DFT results

Compound, Space group, Theory, Remark, Result
IrNi3Pd2Si3, Amm2, DFT (PBEsol), -, unit cell volume (Z = 2) 221.2 Å³; volume per atom 12.29 Å³
CdZn4O5, I4/mmm, DFT (r2SCAN), -, unit-cell volume 212.0 Å³; number of atoms in the cell 20
Bi2GeN, P63/mmc, DFT (r2SCAN), -, unit cell volume (Z = 2) 171.4 Å³; volume per atom 21.43 Å³
BaHfP2, R-3m, rev-vdW-DF2, -, "conventional cell volume (hexagonal axes, 12 atoms) 295.3 Å³"
B6Mo2Sc, P6/mmm, PET-OMat-S (machine-learned potential), -, unit cell volume (9 atoms) 81.51 Å³; volume per atom 9.057 Å³
anti-CdCl2-type Cs2O, -, MACE-MPA-0 (machine-learned potential), -, unit cell volume (hexagonal axes) 344.6 Å³; number of atoms in the cell 9
LiFeP, P4/nmm, DFT (PBEsol), -, cell volume (6 atoms) 78.60 Å³; volume per atom 13.10 Å³
β-Cl3NY2, C2/m, hybrid DFT (HSE06), -, unit cell volume (24 atoms) 583.6 Å³; volume per atom 24.32 Å³
Co3Fe2Mn, P4/mmm, OFR2, -, volume of the unit cell (6 atoms) 67.68 Å³; volume per atom 11.28 Å³
F8Tl2U, I4/mmm, DFT (r2SCAN), -, cell volume (Z = 2) 470.1 Å³; volume per atom 21.37 Å³
Al3GaN4, Amm2, DFT (r2SCAN), -, cell volume V 170.6 Å³; number of formula units Z 2; volume per atom 10.66 Å³
Au3Ba4Sr8, P-3m1, DFT (r2SCAN), -, cell volume V (Z = 1) 756.6 Å³
AgO5RuTa, Pc, DFT (r2SCAN), -, volume of the conventional unit cell (Z = 6) 568.3 Å³; volume per atom 11.84 Å³
Ni4TiW, C2/m, DFT (PBE), -, volume of the unit cell 149.0 Å³; number of atoms in the cell 12
ordered CsCl0.75Br0.25, I4/mmm, DFT (r2SCAN), -, volume of the unit cell (16 atoms) 712.3 Å³
CdCu2S2SiTe2, C2, DFT (PBEsol), -, cell volume 361.6 Å³; number of formula units Z 2
In2OSc4, I4/mmm, r²SCAN+rVV10, -, unit-cell volume 283.5 Å³; number of formula units Z 2; volume per atom 20.25 Å³
Cu3MnPt2, Fddd, DFT (r2SCAN), -, conventional cell volume (48 atoms) 639.8 Å³; volume per atom 13.33 Å³
B2BiCaGaO7, Cmm2, DFT (r2SCAN), -, conventional cell volume 527.0 Å³; number of atoms in the cell 48
Al3NiRh2, P4/mmm, HSEsol, -, cell volume V (Z = 1) 74.50 Å³
Ba6Hf3MoO18ReTa, Pm, DFT (r2SCAN), -, unit cell volume (30 atoms) 422.7 Å³; volume per atom 14.09 Å³
inverse Heusler Mn2RuSn, -, r²SCAN+rVV10, -, volume of the conventional unit cell 248.8 Å³; number of atoms in the cell 16
L12 NbRu3, Pm-3m, CHGNet 0.3.0 (machine-learned potential), -, unit-cell volume (4 atoms) 60.03 Å³
Lu4MnGa12, Im-3m, DFT (PBE), -, unit-cell volume 621.2 Å³; number of atoms in the cell 34
ordered Ni2Ge0.5Si0.5, Pmn21, DFT (r2SCAN), -, unit cell volume (12 atoms) 133.6 Å³; volume per atom 11.13 Å³
Ga7Li7Mg8O40Zn18, P1, DFT (r2SCAN), -, cell volume 917.6 Å³; number of formula units Z 1
BiLuOV, Pmma, SevenNet-l3i5 (machine-learned potential), doubtful: it relaxed to a cell whose proportions differ from the given one's by over 8%, conventional cell volume (Z = 2) 165.0 Å³
Al2S4Zn, Pc, r²SCANh, -, cell volume 294.4 Å³; number of atoms in the cell 14
La2NpO4S, R-3m, r²SCAN+U, -, volume of the conventional unit cell (hexagonal axes) 416.2 Å³; number of atoms in the cell 24
LiNb2O4, Pnnm, DFT (r2SCAN), -, volume of the conventional unit cell 156.7 Å³; number of atoms in the cell 14; volume per atom 11.19 Å³
L12 GaNi3, -, DFT (r2SCAN), -, volume of the unit cell 44.28 Å³; number of formula units Z 1
CaMgSi, I4/mmm, DFT (r2SCAN), -, unit-cell volume 280.8 Å³; number of formula units Z 4; volume per atom 23.40 Å³